Simulation summary

[r²SCAN] ZrS2 (zirconium disulphide) [C2/m]: m_e* along b = 0.35 m_0, effective electron mass at 21° to the [10−1] direction = 1.4 m_0, effective electron mass at 34° to the [101] direction = 3.8 m_0
[r2SCAN+rVV10] RaSr4Se5 [C2/m]: m_e* along b = 0.39 m_0, conduction-band effective mass along the [10−1] axis = 0.39 m_0, effective electron mass at 21° to the [101] direction = 0.46 m_0
[r2SCAN+U] Ba3Sn2VO9 [C2/m]: electron mass parallel to the a-axis = 2.7 m_0, m_e* along b = 7.8 m_0
[r2SCAN+rVV10] TlCeP2S7 [P21/c]: conduction-band effective mass along c = 48 m_0